First-principles data

Crystal; Space group; Method; Remark; Result
Pb2CaFeO4; Pmmm; PBE; another spin order may be lower; magnetic moment per formula unit 3.29 μB
IrTe2I; P21/c; r2SCAN+D4; -; net moment 0.00 μB/formula unit
BaY4Ga5; Pmma; r2SCAN+rVV10; the magnetic order is undecided; magnetic moment 0.59 μB per formula unit
LiNiSbO4; Imma; r2SCAN; -; net moment 0.00 μB per formula unit
Cu8Ti3; C2/m; TM; another spin order may be lower; magnetic moment 0.92 μB/formula unit
Cu2ZnO4; Fd-3m; r2SCAN; -; magnetic moment per formula unit 4.00 μB
KAlSi3O8; P-1; HSE06; -; magnetic moment per formula unit 0.00 μB
Li5FeBr8; Cmmm; r2SCAN+U; -; total spin moment 0.00 μB/formula unit
Sb2AsTe; R-3m; r2SCAN+rVV10; -; total magnetic moment 0.00 μB per formula unit
Co4Pd3Ni; Immm; r2SCAN-L; another spin order may be lower; total magnetic moment per formula unit 9.02 μB
KFeGe2O6; Fdd2; r2SCAN+U; -; magnetic moment per formula unit 0.00 μB
Fe(SeO3)2; P21/c; r2SCAN+U; -; magnetic moment 4.00 μB per formula unit
YbBi2; I4/mmm; r2SCAN+rVV10; the magnetic order is undecided; total magnetic moment 0.00 μB per formula unit
NaBF4; I-4; r2SCAN; -; net moment 0.00 μB per formula unit
AcCuF6; R-3m; HSE06; another spin order may be lower; total spin moment 2.0 μB per formula unit
Ba2GaTiTe5; Cmc21; r2SCAN+rVV10; -; magnetic moment 0.00 μB/formula unit
V3SnO8; Immm; HSE06; another spin order may be lower; magnetic moment per formula unit 3.0 μB
FePt4Pd4; I4/mmm; SOGGA; -; net moment 5.16 μB per formula unit
Mn2O3; R-3; PBE; -; total magnetic moment 0.00 μB/formula unit
Fe2CoRh6; Fmmm; r2SCAN; -; magnetic moment per formula unit 0.00 μB
Li2In3; P4/m; r2SCAN; -; total spin moment 0.00 μB per formula unit
PdCrCl6; C2/m; r2SCAN+U+rVV10; the magnetic order is undecided; total spin moment per formula unit 2.0 μB
Ba24Si7O36(AsO4); I-4m2; r2SCAN0; the magnetic order is undecided; net magnetic moment per formula unit 1.00 μB
Hf5O2N5; C2/m; r2SCAN; -; total magnetic moment 0.00 μB/formula unit